First-principles data

| Formula | Symmetry | Functional | Unit cell volume [Å³] | Number of formula units Z |
|---|---|---|---|---|
| defect stannite Ga2Se4Zn | I-42m | r2SCAN | 336.3 | 2 |